r2SCAN gives Sr2CuZnO4 (space group P4/mmm) a density of 5.68 g/cm³, an energy above competing phases of 97 meV/atom and a cohesive energy of 4.59 eV/atom.
PBEsol predicts that Sr2SbH2 (space group I4/mmm, tetragonal) has a density of 4.55 g/cm³ and a states at Fermi level of 0.17 per eV per atom.
r2SCAN predicts that 2H-TaLiS2 has a density of 6.67 g/cm³, an energy above competing phases of -49 meV/atom and a cohesive energy of 5.31 eV/atom.
PBEsol predicts that CuGaS2 (space group P3m1, trigonal) has a density of 4.918 g/cm³, a mean distance to the nearest neighbour of 2.273 Å, a lattice constant a of 3.535 Å, a lattice constant c of 6.158 Å and a mean distance from the Ga site to its 6 nearest neighbours of 2.482 Å. In the lab, CuGaS2 (gallite, I-42d) shows a density of 4.35 g/cm³ (calculated from X-ray cell).
r2SCAN gives FeF3 (space group P6322) a density of 4.00 g/cm³, an energy above competing phases of 19 meV/atom and a cohesive energy of 4.43 eV/atom. Experimentally, FeF3 (R-3c) has a cohesive energy of 4.25 eV per atom (heats of formation). Experimentally, FeF3 (hexagonal) has a density of 3.52 g/cm³.
r2SCAN+rVV10 gives PbO4H4 (space group Cc, monoclinic) a density of 5.64 g/cm³ and a cohesive energy of 3.65 eV/atom.
r2SCAN gives ZnMnCaSb2 (space group P-3m1, trigonal) a density of 5.17 g/cm³, an energy above competing phases of 2 meV/atom, a cohesive energy of 2.98 eV/atom and a states at Fermi level of 0.01 per eV per atom.
r2SCAN+rVV10 predicts that YSI (space group Pmmn) has a density of 4.03 g/cm³, an energy above competing phases of -9 meV/atom and a cohesive energy of 5.04 eV/atom. In experiments on YSI (hexagonal), the density is 4.03 g/cm³ (X-ray density).
r2SCAN gives Zr2PdAgF11 (space group C2/m, monoclinic) a density of 4.32 g/cm³, an energy above competing phases of 21 meV/atom and a cohesive energy of 4.99 eV/atom.
r2SCAN+rVV10 predicts that CrLaSrS4 (space group I4mm, tetragonal) has a density of 4.35 g/cm³, an energy above competing phases of 89 meV/atom and a cohesive energy of 5.11 eV/atom.
r2SCAN gives Zr3Pd4Cd (space group Im-3m) a density of 9.27 g/cm³, a cohesive energy of 4.85 eV/atom and a states at Fermi level of 0.94 per eV per atom.
r2SCAN predicts that Fe3Ir (space group P4/mmm) has a density of 11.73 g/cm³, a cohesive energy of 5.44 eV/atom and a states at Fermi level of 0.349 per eV per atom.